DFT results

| Crystal | Symmetry | System | Functional | Remark | Result |
|---|---|---|---|---|---|
| In5Sb3As2 | C2 | - | DFT-HSE06 | doubtful: the gap is so narrow that the bands may be inverted | hole conductivity effective mass (directional harmonic mean) 0.046 m_0 |
| BeCdHgSe<sub>3</sub> | P3m1, no. 156 | (0001) biaxial strain, ε = -1% | GLLB-SC | - | hole conductivity effective mass (directional harmonic mean) 0.232 m_0 |
| NaOsF<sub>6</sub> | R-3m, no. 166 | - | HSE12 | - | hole conductivity effective mass (directional harmonic mean) 4.662 m_0; highest spin moment of any atom 1.745 Bohr magnetons |
| HgSb<sub>2</sub>Se<sub>2</sub>Cl<sub>2</sub> | C2/m, no. 12 | - | PBEsol+D3 | doubtful | hole conductivity effective mass (directional harmonic mean) 2.224 m_0 |
| LiBSnO<sub>4</sub> | I-4, no. 82 | - | DFT-r2SCAN | doubtful | hole conductivity effective mass (directional harmonic mean) 2.668 m_0 |
| MgZnS<sub>2</sub> | P3m1, no. 156 | 3/3 SL | DFT-PBEsol | - | hole conductivity effective mass (directional harmonic mean) 0.578 m_0; VRH shear modulus G 23.28 GPa; VRH Young's modulus 62.60 GPa; Poisson's ratio from the Hill-averaged bulk and shear moduli 0.344; v<sub>L</sub> (polycrystal) 5.655 km s⁻¹; shear sound speed (polycrystalline) 2.757 km s⁻¹ |
| Sc<sub>2</sub>InAl<sub>3</sub>N<sub>6</sub> | Pm, no. 6 | - | r2SCAN+D3(BJ)-ATM | - | hole conductivity effective mass (directional harmonic mean) 0.550 m_0 |
| Mg6GeO8 | Fm-3m | +1.6% biaxial strain in the (001) plane, other dimensions held | DFT-PBEsol | doubtful: two programs disagree under PBEsol | hole conductivity effective mass (directional harmonic mean) 1.149 m_0 |
| NbSe<sub>2</sub>H | R3m, no. 160 | - | rVV10 | - | hole conductivity effective mass (directional harmonic mean) 1.798 m_0; VRH shear modulus G 30.57 GPa; VRH Young's modulus 76.82 GPa; stiffness matrix element C11 181.1 GPa; stiffness matrix element C12 55.11 GPa; stiffness matrix element C13 13.97 GPa |
| Ba<sub>4</sub>N<sub>2</sub>HCl | R-3m, no. 166 | - | DFT-r2SCAN | - | hole conductivity effective mass (directional harmonic mean) 1.586 m_0 |
| Al<sub>8</sub>PAs<sub>3</sub>Sb<sub>4</sub> | C2, no. 5 | under uniaxial strain of +0.75% in the [010] direction | optB88-vdW | - | hole conductivity effective mass (directional harmonic mean) 0.308 m_0 |
| RbLiH<sub>2</sub>Br<sub>2</sub>Cl<sub>2</sub> | P1, no. 1 | - | vdW-DF-C09 | - | hole conductivity effective mass (directional harmonic mean) 1.610 m_0 |